Computed values

| crystal | symmetry | method | remark | result |
|---|---|---|---|---|
| wurtz-stannite Cu2CdSiS4 | - | PBE+D3 | - | unit cell volume (Z = 2) 301.0 Å³ |
| LaRhPtGa3 | P-6m2, #187 | PBE | - | unit cell volume 111.7 Å³; number of formula units Z 1 |
| Sr2OPo | P4/nmm | PET-MAD-S 1.6 (machine-learned potential) | - | volume of the unit cell 222.7 Å³; number of formula units Z 2 |
| rock-salt InN | Fm-3m | MACE-MPA-0 (machine-learned potential) | - | volume of the unit cell 103.4 Å³; number of atoms in the cell 8; volume per atom 12.93 Å³ |
| alpha-Sb2Te3 | - | optB88-vdW | - | unit cell volume (hexagonal axes, 15 atoms) 510.6 Å³ |
| Ca2RuCuZn6 | C2/m, #12 | r2SCAN | - | cell volume 392.7 Å³; number of formula units Z 2 |
| BaCuGe2 | R-3m, #166 | PBEsol | - | unit cell volume (hexagonal axes, 12 atoms) 266.5 Å³; volume per atom 22.21 Å³ |
| PtBr2 | I41/a | r2SCAN+rVV10 | - | volume of the unit cell (Z = 8) 742.1 Å³ |
| Cd3Lu4Ga | P4/mmm, #123 | PBEsol | - | cell volume V (Z = 1) 181.7 Å³ |
| Chevrel phase CdMo6S8 | - | r2SCAN | - | cell volume (hexagonal axes, Z = 3) 832.5 Å³ |
| W2C | P-31m, #162 | TM | - | unit-cell volume (9 atoms) 111.8 Å³; volume per atom 12.42 Å³ |
| Cu2CoSiTe4 | I-42m, #121 | PBE | not the ground state | cell volume V (Z = 2) 420.4 Å³ |
| CdSeS | Pmn21 | r2SCAN | - | cell volume (Z = 2) 141.7 Å³ |
| Cs3Bi2Br9 | R3m, #160 | r2SCAN+rVV10 | - | volume of the unit cell (hexagonal axes, 42 atoms) 1555 Å³ |
| Mg5S3Se2 | R3m | LDA | - | unit cell volume (hexagonal axes) 713.3 Å³; number of atoms in the cell 30 |
| TiVO4 | Cmmm, #65 | PBEsol | - | volume of the conventional unit cell (Z = 2) 120.2 Å³; volume per atom 10.01 Å³ |